Simulation summary

AuF (gold(I) fluoride) (Fm-3m, No. 225) was studied in DFT (LDA), where its unit-cell volume (8 atoms) equals 115.8 Å³.

Within DFT (LDA), brookite titanium dioxide is found to have a unit-cell volume of 248.8 Å³ and a number of formula units Z of 8.

Within mBEEF, ScAgSe$_{2}$ (P-3m1, No. 164) is found to have a volume of the conventional unit cell (Z = 1) of 88.68 Å³ and a volume per atom of 22.17 Å³.

LaYNi$_{2}$ (Pm, No. 6) was studied in MACE-MPA-0 (machine-learned potential), where its volume of the conventional unit cell equals 86.15 Å³ and its number of formula units Z equals 1.

Within DFT (r2SCAN), Ta$_{3}$Mo (Immm, No. 71) is found to have a unit-cell volume (Z = 2) of 138.9 Å³.

Within mBEEF, Nb2C (P-3m1) is found to have a conventional cell volume (Z = 1) of 41.58 Å³.

Within rVV10, BiGaO$_{2}$S (P4mm, No. 99) is found to have a cell volume V of 84.45 Å³ and a number of atoms in the cell of 5.

Within DFT (r2SCAN), Ti7Cr6 (C2/m) is found to have a cell volume (Z = 2) of 396.5 Å³ and a volume per atom of 15.25 Å³.